{"compound": "BiIn2O8Sb", "space_group": "#65", "method": "r²SCAN", "m*_DOS (electrons) [m_0]": 0.17, "CB effective density of states at 300 K [per cm³]": 1.8e+18, "spacing of the two lowest CBs [eV]": 4.02, "effective mass of holes [m_0]": 1.8, "DOS effective mass m*_DOS (holes) [m_0]": 1.8, "effective valence band density of states (300 K) [per cm³]": 5.9e+19}
{"compound": "PPtSr2", "space_group": "#38", "method": "HSE06", "remark": "without LO-TO splitting", "ω_max(Γ) [cm^-1]": 294}
{"compound": "Rb2NiFeS4", "space_group": "Fddd", "method": "r²SCAN+rVV10", "electron effective mass along the a axis [m_0]": 1.5, "me*[010] [m_0]": 1.6, "me* along c [m_0]": 7.0}
{"compound": "clinosafflorite (As2Co)", "method": "GW (G₀W₀@HSE06)", "VBM quasiparticle weight Z": 0.77, "Z factor at the conduction band edge": 0.73}
{"compound": "Mg3RhGa3", "space_group": "C2/m", "method": "r²SCAN", "C11 [GPa]": 124, "C12 [GPa]": 51.3, "C13 [GPa]": 56.5, "C22 [GPa]": 55.7, "C23 [GPa]": 59.1, "C33 [GPa]": 105}
{"compound": "MoRu2V", "space_group": "#123", "method": "r²SCAN", "average QTAIM charge of V [e]": 1.16, "average QTAIM charge of Mo [e]": 0.59, "average QTAIM charge of Ru [e]": -0.87}
{"compound": "film of YbHg(110) on Tm2O3(110)", "method": "r²SCAN+rVV10 with HSE06 band edges", "remark": "this method failed a lab check: a barrier's change between two metals on one substrate; 4f levels left out", "n-type SBH [eV]": 1.21, "p-type SBH [eV]": 4.44}
{"compound": "CdMnSe2", "space_group": "#8", "system": "-1.6% biaxial strain in the (001) plane", "method": "PBEsol", "me* [m_0]": 0.16}
{"compound": "AlGaS4Sr", "space_group": "#125", "system": "magnesium-on-aluminum substitution", "method": "r²SCAN with HSE06 band edges", "remark": "further charges may be stable", "unpaired-spin count for q = 0": 1, "unpaired-spin count for q = -1": 0.00}
{"compound": "O6PbRaS", "space_group": "#149", "method": "PET-MAD-S 1.6 (machine-learned potential)", "lowest zone-center optical phonon frequency (negative if imaginary) [cm^-1]": 58.76}
{"compound": "Ag3Br5K2", "space_group": "#12", "method": "HSE06", "calculated smallest direct gap [eV]": 3.388}
{"compound": "Bi2Li3Rh2", "space_group": "#166", "method": "r²SCAN", "formation enthalpy [eV per atom]": -0.41}
{"compound": "amorphous SiO2", "system": "S on O's site, mean over sites", "method": "HSE06", "remark": "this method failed its lab check; a learned potential made the glass; HSE06 spreads holes too much in silica", "effective Hubbard correlation energy U of the defect in the +1 charge state [eV]": 0.55, "effective Hubbard correlation energy U of the defect in the 0 charge state [eV]": 6.03}
{"compound": "Cs2SrFeO6", "space_group": "Fm-3m", "method": "r²SCAN", "remark": "not the ground state", "largest on-site spin moment [Bohr magnetons]": 2.581}
{"compound": "Al2In3P5", "space_group": "#119", "system": "-2% biaxial strain in the (001) plane", "method": "r²SCAN", "lowest zone-center optical phonon frequency (negative if imaginary) [cm^-1]": 56.97, "mean electronic dielectric constant ε∞": 8.543, "n_avg (long-wavelength limit, mean over directions)": 2.923}
{"compound": "Y4Hf2As5P", "space_group": "Cm", "system": "-1.2% uniaxial strain along [010]", "method": "MACE-MPA-0 (machine-learned potential)", "E(ε) − E(0) [meV/atom]": 1.324, "uniaxial tensile stress (negative in compression) [GPa]": -1.578}
{"compound": "Ag2GeSe4Zn", "space_group": "#82", "system": "vacant silver site, site 2c at 0 0.5 0.25, in the growth that favours it most", "method": "r²SCAN with HSE06 band edges", "formation energy ΔEf with the Fermi level at the center of the bandgap [eV]": 0.19}
{"compound": "AlIr2LaNb", "space_group": "#119", "method": "r²SCAN", "rigidity modulus [GPa]": 20.3, "Young modulus [GPa]": 58.5, "negative ratio of transverse to axial strain": 0.44, "mass density [g/cm^3]": 10.7, "hydrostatic bulk modulus [GPa]": 154, "universal anisotropic index": 0.38}
{"compound": "InRh4Ta3", "space_group": "#51", "method": "r²SCAN", "worst-axis resistivity scaling figure of merit ρ0 × λ [×10⁻¹⁶ Ω m²]": 26.2}
{"compound": "Ag2AlScTe4", "space_group": "#82", "method": "r²SCAN", "ordinary refractive index": 2.779, "n (E ∥ c)": 2.773}
{"compound": "O4SbV", "space_group": "#109", "method": "r²SCAN+SOC", "orbital moment μL of V for spins parallel to the c axis [Bohr magnetons]": -0.026, "orbital magnetic moment of vanadium with spins along the a axis [Bohr magnetons]": -0.030}
{"compound": "Ba2GeSi2", "space_group": "#12", "method": "r²SCAN", "wavelength of the reflectance dip [nm]": 540, "reflectance R(λ_dip) [%]": 38}
{"compound": "Fm-3m Au(111) on Pnnm In4Te3(010)", "method": "r²SCAN+rVV10", "remark": "this method failed a lab check: work of separation", "ideal work of separation [J/m^2]": 0.71}
{"compound": "cadmoselite (CdSe)", "method": "r²SCAN's bands fitted to HSE06's (with spin-orbit coupling)", "Eg of the adopted band structure in HSE06 with spin-orbit interaction [eV]": 1.45}
{"compound": "AlCuIrPt", "space_group": "#216", "method": "r²SCAN", "rigidity modulus [GPa]": 85.8, "Young modulus [GPa]": 229, "negative ratio of transverse to axial strain": 0.34, "mass density [g/cm^3]": 14.8, "hydrostatic bulk modulus [GPa]": 236, "universal anisotropic index": 1.4}
{"compound": "Ti3Au", "space_group": "I4/mmm", "system": "on the lattice of Ti3Cu", "method": "OFR2", "near-Fermi-level density of states (DOS, window half-width ≈ 0.2 eV) [states/eV per atom]": 1.271}
{"compound": "CdHgTe2", "space_group": "#62", "method": "HSE06+D3", "formation enthalpy [eV per atom]": -0.30}
{"compound": "Rb2PtRh2S4", "space_group": "Fmmm", "method": "r²SCAN", "D(EF) with spin-orbit interaction [per eV per atom]": 0.31, "E_coh (SOC) [eV per atom]": 4.02}
{"compound": "K3Cr(O2)4", "space_group": "I-42m", "method": "r²SCAN", "effective valence band density of states (300 K) [per cm³]": 5.3e+20, "VB1–VB2 splitting in the spin channel of the VBM [eV]": 0.18, "ΔE to VB top of opposite spin [eV]": 0.01}
{"compound": "MnO5Sr2Y", "space_group": "#36", "method": "r²SCAN+U", "magnetic transition temperature from mean-field theory (MFT) [K]": 105, "Weiss temperature [K]": -92, "bandwidth of spin-wave excitations [meV]": 14, "max. magnon speed [km s⁻¹]": 6.9}
{"compound": "La3Mg3Ru2", "space_group": "#12", "method": "r²SCAN", "remark": "metallic, and in good metals electrons carry most of the heat", "K/μ": 2.17, "P-wave velocity VP [km s⁻¹]": 3.61, "transverse speed of sound [km s⁻¹]": 1.93, "mean sound speed [km s⁻¹]": 2.16, "Debye temperature (ΘD) [K]": 217, "minimum lattice thermal conductivity [W/(m·K)]": 0.48}
{"compound": "KMo2O8Sc", "space_group": "#164", "method": "r²SCAN", "formation enthalpy [eV per atom]": -2.58}